Li2CaNpCl8 [P-1] was studied in r2SCAN+rVV10, where its electron density of states mass equals 10 m_e, its effective density of conduction states at 300 K equals 8.1e+20 per cm³, its distance to the next conduction band of its spin equals 0.03 eV, its distance to the conduction bottom of the other spin equals 0.56 eV, its hole mass equals 28 m_e and its hole density of states mass equals 9.0 m_e.
Within r2SCAN+rVV10, Zn$_3$BeTe$_4$ [I$\bar{4}$2m, No. 121] (600 K) is found to have a frequency below which heat is carried (50%) of 32 cm-1 and a frequency below which heat is carried (90%) of 77 cm-1.
Ti$_2$Ir$_3$O$_{10}$ [Cmmm, No. 65] was studied in r²SCAN, where its theoretical band gap equals 0.00 eV.
Within r2SCAN+rVV10, the Ce(001)/La-terminated La$_2$SiO$_5$(010) interface is found to have a spacing of 1.89 Å.
HfZr$_2$O$_6$ [Pbca, No. 61] was studied in r²SCAN, where its volume equals 11.7 Å³ per atom.
Within mBEEF, La$_7$In [Fm$\bar{3}$m, No. 225] is found to have a density of states within about 0.2 eV of the Fermi level of 1.309 states/eV per atom.
Within r²SCAN, ScPt$_9$Sb$_2$ [P4/mmm, No. 123] is found to have an electrons per atom (filled shells, Sc 3d) of 1.8, a band centre from the Fermi level (filled shells, Sc 3d) of -3.62 eV, an electrons per atom (filled shells, Pt 5d) of 9.0, a band centre from the Fermi level (filled shells, Pt 5d) of -3.73 eV, an electrons per atom (filled shells, Sb 5s) of 1.7 and a band centre from the Fermi level (filled shells, Sb 5s) of -10.73 eV.
Within r²SCAN, BaMg9Zn3 [C2/m] is found to have a reflectance (450 nm) of 78 %, a reflectance (550 nm) of 79 %, a reflectance (633 nm) of 80 % and a reflectance (650 nm) of 80 %.
Cd3Sn3Se2Te4 [C2/m] was studied in PET-MAD-S 1.6 (machine-learned potential), where its lowest optical phonon at the zone centre (negative if imaginary) equals -29.67 cm⁻¹.
Ca$_2$Pd$_3$P [R$\bar{3}$m, No. 166] was studied in r²SCAN, where its mean Bader charge (Ca) equals 1.35 e, its mean Bader charge (Pd) equals -0.67 e and its mean Bader charge (P) equals -0.68 e.
Within r²SCAN, CaCuF$_4$ [I4/mcm, No. 140] (600 K) is found to have a frequency below which heat is carried (50%) of 61 cm-1 and a frequency below which heat is carried (90%) of 233 cm-1.
The (001) surface of Cd2SeS [I-42d] (ending in half a plane of Cd over SeS, from the bulk band edges) was studied in r2SCAN+rVV10, where its surface ionization energy equals 5.75 eV.
Within r2SCAN+rVV10 with HSE06 band edges, the CaAgP(10$\bar{1}$0)/tetragonal BaTiO$_3$(100) heterojunction is found to have a valence offset (film less substrate) of 3.40 eV and a conduction offset (film less substrate) of 0.257 eV.
KO2 [Immm] was studied in r²SCAN, where its shear modulus equals 13 GPa and its Young's modulus equals 34 GPa.
NaBa2AgO4 [P4/mmm] was studied in r2SCAN with spin–orbit coupling, where its r2SCAN gap with the coupling equals 1.18 eV.
amorphous Si78Al12Ti10 oxide was studied in r²SCAN (remark: a learned potential made the glass), where its formation energy equals -2.934 eV/atom.
olivine magnesium manganese silicate was studied in r2SCAN+U (remark: without LO-TO splitting), where its top optical phonon equals 975 cm⁻¹.
Ba$_2$ScAg$_3$Sb$_4$ [P$\bar{4}$m2, No. 115] was studied in r2SCAN+rVV10, where its magnetisation equals 0.019 T and its spin polarisation at Fermi level equals 38 %.
CaCo$_4$Sn$_2$Ge$_4$ [I$\bar{4}$2m, No. 121] was studied in r²SCAN, where its mean Bader charge (Ca) equals 1.37 e, its mean Bader charge (Co) equals -0.35 e, its mean Bader charge (Sn) equals 0.29 e and its mean Bader charge (Ge) equals -0.14 e.
Ra2AcOsO6 [Fm-3m] was studied in r²SCAN, where its field gradient's asymmetry (O) equals 0.04, its quadrupole coupling size (O) equals 2.50 MHz and its highest NQR line (O) equals 0.751 MHz.
Holes in Ag$_5$(PO$_4$)Se [P4/nmm, No. 129] was studied in HSE06 with spin–orbit coupling, where its Seebeck coefficient at 900 K (doping 1e+18 per cm³) equals 717 μV/K, its Seebeck coefficient at 900 K (doping 1e+19 per cm³) equals 520 μV/K, its Seebeck coefficient at 900 K (doping 1e+20 per cm³) equals 324 μV/K and its Seebeck coefficient at 900 K (doping 1e+21 per cm³) equals 143 μV/K.
AgRb$_2$VO$_4$ [I$\bar{4}$2m, No. 121] (at p = 2.5 GPa) was studied in GGA-PBEsol, where its lowest optical phonon at the zone centre (negative if imaginary) equals -96.46 cm⁻¹, its mean electronic relative permittivity equals 3.513, its long-wavelength refractive index (mean over directions) equals 1.874 and its birefringence (extraordinary less ordinary index) equals 0.174.
Within GGA-PBEsol, Zn$_6$S$_3$Se$_2$Te [P3m1, No. 156] ((0001)-plane biaxial strain: +1.5%) is found to have an energy relative to the unstrained cell of 3.923 meV/atom and a mean in-plane stress, positive in tension of 1.896 GPa.
V$_6$O$_{11}$ [P$\bar{1}$, No. 2] was studied in r2SCAN+rVV10, where its net moment equals 0.47 μB per atom.
a-Hf$_{0.45}$Al$_{0.26}$Zr$_{0.22}$Ti$_{0.07}$O$_{1.87}$ was studied in r2SCAN+rVV10 (remark: a learned potential made the glass), where its harmonic heat capacity (500 K) equals 0.446 J/(g K) and its harmonic heat capacity (600 K) equals 0.463 J/(g K).
hcp tin was studied in GGA-PBEsol (remark: doubtful), where its resistivity at 300 K equals 13.2 μΩ cm. When Sn (phase not stated) is measured, the resistivity is 11.5 μΩ cm (wire-table value).
Within r²SCAN, fassinaite (Pb$_2$(CO$_3$)(S$_2$O$_3$)) is found to have an electron mass (along b) of 0.43 m_e, an electron mass (along c) of 0.79 m_e and an electron mass (along a) of 15 m_e.
Within HSE, Hf$_3$Zr$_3$AuSb$_2$ [P31m, No. 157] is found to have a density of states within about 0.4 eV of the Fermi level of 0.450 states/eV per atom.
Sr$_3$SbBO$_3$ [P6$_3$/mmc, No. 194] was studied in phonons at Γ and the response to a field (r2SCAN+rVV10), where its static permittivity, as AMSET was given it equals 10.7 and its polar phonon's effective energy equals 34 meV.
Within r2SCAN with spin–orbit coupling, La$_4$O$_3$N$_2$ [C2/m, No. 12] is found to have a valence spin splitting of 0.00 meV, a valence spin splitting coefficient α of 0.00 eV Å, a conduction spin splitting of 0.00 meV and a conduction spin splitting coefficient α of 0.00 eV Å.
C8H6O2 [P21/c] was studied in r2SCAN+rVV10, where its distance to the next valence band equals 0.00 eV.
LiPtGa$_2$ [Fm$\bar{3}$m, No. 225] was studied in PBEsol with spin–orbit coupling, where its electron phonon coupling lambda equals 0.45, its three lowest branches share of lambda equals 55 %, its superconducting temperature equals 0.44 K, its superconducting temperature anisotropic equals 0.45 K, its superconducting temperature by McMillan's formula equals 0.53 K and its superconducting temperature by Allen and Dynes formula equals 0.54 K.